DFT results

crystal	symmetry	method	result
orthorhombic yttrium oxyfluoride	Pnma	r²SCAN	electron Fröhlich parameter α$_{e}$ 6.63; Fröhlich electron-phonon coupling parameter for holes 5.73; average LO phonon energy 67 meV
NaLi2BP2O8	P-1	r²SCAN	electron Fröhlich parameter α$_{e}$ 2.54; electron polaron binding energy 209 meV; electron polaron effective mass 0.96 m_e; Fröhlich electron-phonon coupling parameter for holes 7.22; average LO phonon energy 79 meV
monoclinic SbSi	C2/m	r²SCAN+rVV10 and r²SCAN	electron Fröhlich parameter α$_{e}$ 0.031; electron polaron binding energy 0.65 meV; Fröhlich electron-phonon coupling parameter for holes 0.038; hole polaron binding energy 0.74 meV; average LO phonon energy 20 meV
orthorhombic KN$_{7}$P$_{4}$	Pnma	r²SCAN	electron Fröhlich parameter α$_{e}$ 1.83; electron polaron binding energy 162 meV; electron polaron effective mass 1.2 m_e; Fröhlich electron-phonon coupling parameter for holes 3.27; hole polaron binding energy 295 meV
Ca2BN2H	Pnma	r²SCAN	electron Fröhlich parameter α$_{e}$ 2.71; electron polaron binding energy 196 meV; electron polaron effective mass 2.4 m_e; Fröhlich electron-phonon coupling parameter for holes 2.64; hole polaron binding energy 191 meV; m* (hole polaron) 2.2 m_e
triclinic AlN$_{7}$O$_{2}$Si$_{5}$Sr	P1	r²SCAN	electron Fröhlich parameter α$_{e}$ 2.50; electron polaron binding energy 128 meV; electron polaron effective mass 0.77 m_e; Fröhlich electron-phonon coupling parameter for holes 5.31; hole polaron binding energy 285 meV; average LO phonon energy 49 meV
ScInTeO6	P-31c	r²SCAN	electron Fröhlich parameter α$_{e}$ 1.49; electron polaron binding energy 102 meV; electron polaron effective mass 0.49 m_e; average LO phonon energy 67 meV
MgTi2O5	Cmc21	r²SCAN	electron Fröhlich parameter α$_{e}$ 3.68; electron polaron binding energy 337 meV; Fröhlich electron-phonon coupling parameter for holes 3.60; hole polaron binding energy 332 meV; average LO phonon energy 87 meV
Ca2ScAlSe5	Cmc21	r²SCAN	electron Fröhlich parameter α$_{e}$ 1.92; electron polaron binding energy 53 meV; electron polaron effective mass 0.89 m_e; Fröhlich electron-phonon coupling parameter for holes 1.98; hole polaron binding energy 56 meV; m* (hole polaron) 1.1 m_e
Ti(IO3)4	P-1	r²SCAN	electron Fröhlich parameter α$_{e}$ 2.82; electron polaron binding energy 168 meV; electron polaron effective mass 1.6 m_e; Fröhlich electron-phonon coupling parameter for holes 4.54; hole polaron binding energy 277 meV; m* (hole polaron) 8.1 m_e
PtSiS	Pca21	r²SCAN	electron Fröhlich parameter α$_{e}$ 0.163; electron polaron binding energy 7.4 meV; electron polaron effective mass 0.29 m_e; Fröhlich electron-phonon coupling parameter for holes 0.209; hole polaron binding energy 9.5 meV; m* (hole polaron) 0.43 m_e
cubic calcium nitride hydride	Fd$\bar{3}$m	r²SCAN	electron Fröhlich parameter α$_{e}$ 2.33; electron polaron binding energy 203 meV; electron polaron effective mass 2.6 m_e; Fröhlich electron-phonon coupling parameter for holes 3.94; hole polaron binding energy 352 meV